Computed values

## cubic Sc4Se3N (Pm-3m)
DFT (PBE) results
cell volume V (8 atoms): 147.6 Å³

## monoclinic Hf2Zr2C (C2/m)
r2SCAN meta-GGA results
cell volume V (10 atoms): 191.8 Å³

## BeCd2HgTe4 (Pm)
DFT (PBE) results
cell volume V: 260.0 Å³
number of formula units Z: 1

## HgGa4Bi4Te (R3m)
r2SCAN meta-GGA results
cell volume V (hexagonal axes): 982.2 Å³
number of formula units Z: 3
volume per atom: 32.74 Å³

## rhombohedral NaBrI6 (R-3m)
DFT (PBEsol) results
cell volume V (hexagonal axes, Z = 3): 1085 Å³

## hexagonal WTe2 (P-6m2)
r2SCAN+rVV10 results
cell volume V (Z = 4): 314.2 Å³

## monoclinic NiPt2Te3 (C2/m)
r2SCAN meta-GGA results
cell volume V (24 atoms): 542.9 Å³
volume per atom: 22.62 Å³

## tetragonal Mg15Ni7Al8O15 (P4/mmm)
DFT (PBEsol) results
cell volume V (45 atoms): 463.0 Å³

## Sn2SiGe5 (Cm)
DFT-LDA results
cell volume V: 386.8 Å³
number of formula units Z: 2

## hexagonal Nb2ZnAl3 (P63/mmc)
PET-MAD-S 1.6 (machine-learned potential) results
cell volume V: 184.8 Å³
number of formula units Z: 2

## hexagonal BaAu2 (P6/mmm)
r2SCAN+D3(BJ) results
cell volume V: 83.55 Å³
number of atoms in the cell: 3
volume per atom: 27.85 Å³

## orthorhombic MgLaAgSi2 (F222)
HISS+SOC results
cell volume V: 406.3 Å³
number of formula units Z: 4
volume per atom: 20.32 Å³